First-principles data

amorphous Fe78Co12P10 / r²SCAN (remark: a learned potential made the glass; some cells are partly ordered) / mass density (ρ) 7.49 g/cm³
Zn3PdCa [Cmcm] / r²SCAN / average Bader volume of Ca 14.4 Å3 / average Bader volume of Pd 24.4 Å3 / average Bader volume of Zn 18.2 Å3
Cr3As [Pm-3n] / LDA / volume 11 Å^3/atom
V2W3Mo [C2/m] / r²SCAN / intraband plasma frequency 5.93 eV / RMS Fermi velocity 6.55 ×10⁵ m/s / λ × ρ0 9.90 ×10⁻¹⁶ Ω m² / ħω_p,min 5.28 eV / largest principal value of ωp 6.45 eV / resistivity–mean free path product along the best axis 8.27 ×10⁻¹⁶ Ω m²